With SevenNet-l3i5 (machine-learned potential), we obtain for monoclinic ordered InGaS0.5Te2.5 (space group No. 8) a volume of the conventional unit cell of 675.3 Å³ and a number of atoms in the cell of 20.